HfCo₄Ag (F4̄3m), neutral silver antisite on the hafnium site, 24-atom supercell; PBEsol; electronic density of states near the Fermi level (within about 0.4 eV) 1.222 states/eV per atom; electron spin polarization in an energy window around EF -62.91 %; cell spin magnetic moment 21.4 μB; largest on-site spin moment 1.479 μB
Mg₂HfPd₉ (P4/mmm), zinc incorporated on the magnesium sublattice, 1 of 4 replaced; PBEsol; electronic density of states near the Fermi level (within about 0.4 eV) 0.785 states/eV per atom
Ta₂NbW₃ (C2/m), molybdenum incorporated on the tantalum sublattice (site 2 of 3), 1 of 12 replaced; r²SCAN+SOC; electronic density of states near the Fermi level (within about 0.4 eV) 0.675 states/eV per atom
BaSr₄Ca₄ (I4/mmm), potassium incorporated on the strontium sublattice, 1 of 12 replaced; HSE06; electronic density of states near the Fermi level (within about 0.4 eV) 0.982 states/eV per atom
Mn₃Pd₁₂Sb (P4/mmm), neutral manganese antisite on the palladium site (site 5 of 5), 32-atom supercell; r2SCAN; electronic density of states near the Fermi level (within about 0.4 eV) 0.596 states/eV per atom; electron spin polarization in an energy window around EF -13.70 %; cell spin magnetic moment 34.16 μB; largest on-site spin moment 4.292 μB
TiPt₄Te₁₀ (C2/m), under 3 GPa pressure; r²SCAN+D3(BJ); electronic density of states near the Fermi level (within about 0.4 eV) 0.404 states/eV per atom
In₄Sc₂Ag₅Pd (I4mm); vdW-DF-cx; electronic density of states near the Fermi level (within about 0.4 eV) 0.360 states/eV per atom
Hf₃ZrBi₂P₂ (P3m1), tantalum incorporated on the zirconium sublattice, 1 of 4 replaced; PBEsol; electronic density of states near the Fermi level (within about 0.4 eV) 0.285 states/eV per atom
Nb₄Ru₅Ir (P1̄), neutral vacancy on the niobium sublattice (9-fold site), 30-atom supercell; r2SCAN; electronic density of states near the Fermi level (within about 0.4 eV) 0.701 states/eV per atom
Ti₂CuAl₃ (P6₃/mmc); PBEsol; electronic density of states near the Fermi level (within about 0.4 eV) 0.819 states/eV per atom; electron spin polarization in an energy window around EF -6.06 %; largest on-site spin moment 0.259 μB
TaTiRh₄Al₆ (I4/mmm); SCAN; electronic density of states near the Fermi level (within about 0.4 eV) 0.320 states/eV per atom
LaAuGa (Imm2); r2SCAN; electronic density of states near the Fermi level (within about 0.4 eV) 0.449 states/eV per atom; direction-averaged ωp 2.944 eV; direction-averaged resistivity scaling figure of merit (ρ0λ) 27.78 10⁻¹⁶ Ω m²